First-principles data

| crystal | symmetry | system | functional | remark | result |
|---|---|---|---|---|---|
| CsAcSe$_{2}$ | P6$_{3}$/mmc, #194 | under biaxial strain of +0.8% in the (11$\bar{2}$0) plane | DFT (PBEsol) | - | lowest optical phonon at the zone centre (negative if imaginary) 24.84 cm⁻¹; mean electronic relative permittivity 5.083; long-wavelength refractive index (mean over directions) 2.255 |
| Hf2SnS2Se4 | P3m1 | - | rVV10 | - | lowest optical phonon at the zone centre (negative if imaginary) 17.60 cm⁻¹ |
| CaSnC$_{4}$N$_{4}$S$_{4}$ | C2, #5 | - | HSE06 hybrid DFT | - | lowest optical phonon at the zone centre (negative if imaginary) -32.41 cm⁻¹ |
| CuAgCoBr$_{4}$ | I$\bar{4}$, #82 | uniaxial [110] strain of -1.5% | DFT (PBEsol) | - | lowest optical phonon at the zone centre (negative if imaginary) 35.06 cm⁻¹ |
| ordered Hf$_{0.75}$Ti$_{0.25}$Ir | Imm2, #44 | under biaxial strain of -1.5% in the (100) plane | DFT (PBEsol) | - | lowest optical phonon at the zone centre (negative if imaginary) 65.94 cm⁻¹ |
| B2BrI5 | Pm | at 4 GPa | HSE06+D3 | - | lowest optical phonon at the zone centre (negative if imaginary) 42.33 cm⁻¹ |
| ordered AlP$_{0.875}$As$_{0.125}$ | F$\bar{4}$3m, #216 | - | PET-MAD-S 1.6+D3(BJ) (machine-learned potential) | - | lowest optical phonon at the zone centre (negative if imaginary) 91.45 cm⁻¹; mean lattice thermal conductivity at 300 K 64.58 W/(m K); mean lattice thermal conductivity at 300 K with a single isotope of each element 64.58 W/(m K) |
| VW$_{3}$Se$_{7}$Te | P3m1, #156 | - | r2SCAN+D3(BJ) | - | lowest optical phonon at the zone centre (negative if imaginary) 14.97 cm⁻¹ |
| Rb2AcBiS4 | P2/m, no. 10 | - | MACE-MPA-0 (machine-learned potential) | - | lowest optical phonon at the zone centre (negative if imaginary) -44.53 cm⁻¹ |
| Cl | R$\bar{3}$m, #166 | - | PET-MAD-S 1.6+D3(BJ) (machine-learned potential) | - | lowest optical phonon at the zone centre (negative if imaginary) 26.24 cm⁻¹ |
| Ca$_{2}$YS$_{3}$ | P$\bar{3}$m1, #164 | - | DFT-LDA | - | lowest optical phonon at the zone centre (negative if imaginary) 127.2 cm⁻¹ |
| Au2HgSiS2Se2 | Fmm2 | - | DFT (PBEsol) | - | lowest optical phonon at the zone centre (negative if imaginary) -27.93 cm⁻¹ |
| LaTeF | P4/nmm, #129 | - | SevenNet-l3i5 (machine-learned potential) | - | lowest optical phonon at the zone centre (negative if imaginary) 60.04 cm⁻¹ |
| CuGeBi | P3m1, #156 | - | HSE06 hybrid DFT | - | lowest optical phonon at the zone centre (negative if imaginary) 85.76 cm⁻¹ |
| Cd$_{4}$HgSe$_{2}$Te$_{3}$ | R3m, #160 | - | Stillinger-Weber (force field) | - | lowest optical phonon at the zone centre (negative if imaginary) 29.42 cm⁻¹ |
| ScZn$_{2}$Ge | P4/mmm, #123 | - | PET-MAD-S 1.6 (machine-learned potential) | - | lowest optical phonon at the zone centre (negative if imaginary) 80.40 cm⁻¹ |
| NaSrAlH$_{6}$ | F$\bar{4}$3m, #216 | +3% shear, axes [001] and [110] | r2SCAN+D4 | - | lowest optical phonon at the zone centre (negative if imaginary) -53.33 cm⁻¹; mean electronic relative permittivity 3.591; long-wavelength refractive index (mean over directions) 1.895 |
| MgCdHgZnSe$_{4}$ | Pm, #6 | - | DFT (PBEsol) | - | lowest optical phonon at the zone centre (negative if imaginary) 27.76 cm⁻¹ |
| MgZrAu$_{2}$ | P6$_{3}$/mmc, #194 | - | DFT (PBEsol) | - | lowest optical phonon at the zone centre (negative if imaginary) 50.51 cm⁻¹; resistivity from phonons at 300 K (in the basal plane) 63.22 μΩ cm; resistivity from phonons at 300 K (along c) 61.76 μΩ cm; electron-phonon coupling constant λ 0.351; electrons' mean free path at 300 K 5.298 nm |
| TiNi2 | Fd-3m | - | PET-OMat-S (machine-learned potential) | - | lowest optical phonon at the zone centre (negative if imaginary) 37.68 cm⁻¹ |
| stannite Cu$_{2}$CdSnTe$_{4}$ | - | uniaxial [100] strain of +1.5% | r2SCAN meta-GGA | - | lowest optical phonon at the zone centre (negative if imaginary) 43.91 cm⁻¹ |
| Na$_{2}$InGaH$_{4}$ | Amm2, #38 | +2.4% axial strain along [001] at fixed cross-section | HSE06 hybrid DFT | - | lowest optical phonon at the zone centre (negative if imaginary) -41.00 cm⁻¹ |
| AgSeO3 | P21/m | +4.5% biaxial strain in the (001) plane | HISS | - | lowest optical phonon at the zone centre (negative if imaginary) -324.7 cm⁻¹ |
| CsRbAuI | F$\bar{4}$3m, #216 | - | DFT (PBEsol) | - | lowest optical phonon at the zone centre (negative if imaginary) 37.25 cm⁻¹; mean electronic relative permittivity 4.206; long-wavelength refractive index (mean over directions) 2.051; birefringence (extraordinary less ordinary index) 0.000 |
| Ru2Si3 | I4/mmm | on the lattice of Ru2Al3 | HSE06 hybrid DFT | doubtful: a missing or small moment may come from starting with too little spin, or none | lowest optical phonon at the zone centre (negative if imaginary) -64.98 cm⁻¹ |
| La2GaTe | R-3m | - | PET-MAD-S 1.6 (machine-learned potential) | - | lowest optical phonon at the zone centre (negative if imaginary) 83.63 cm⁻¹ |
| Mg$_{2}$CdO$_{3}$ | P4/nmm, #129 | - | r2SCAN meta-GGA | - | lowest optical phonon at the zone centre (negative if imaginary) 76.04 cm⁻¹; mean lattice thermal conductivity at 300 K 6.557 W/(m K); lattice thermal conductivity across the c axis at 300 K 7.918 W/(m K); lattice thermal conductivity along the c axis at 300 K 3.836 W/(m K); mean lattice thermal conductivity at 300 K with a single isotope of each element 6.643 W/(m K) |
| SrMgAu$_{2}$Ge$_{2}$ | P$\bar{3}$m1, #164 | - | PET-OMAD-S (machine-learned potential) | - | lowest optical phonon at the zone centre (negative if imaginary) 51.39 cm⁻¹ |
| Ni$_{3}$In | Pm$\bar{3}$m, #221 | - | SevenNet-0 (machine-learned potential) | - | lowest optical phonon at the zone centre (negative if imaginary) 109.4 cm⁻¹ |
| Ca$_{2}$RuCu$_{3}$O$_{6}$ | C2/m, #12 | - | MACE-MPA-0 (machine-learned potential) | - | lowest optical phonon at the zone centre (negative if imaginary) 44.20 cm⁻¹ |
| BaMnP | P4/nmm, #129 | - | SevenNet-0 (machine-learned potential) | - | lowest optical phonon at the zone centre (negative if imaginary) 51.34 cm⁻¹ |
| CaS$_{3}$ | Aea2, #41 | under biaxial strain of -2.25% in the (001) plane | GAM | - | lowest optical phonon at the zone centre (negative if imaginary) 43.92 cm⁻¹; mean electronic relative permittivity 5.032; long-wavelength refractive index (mean over directions) 2.243 |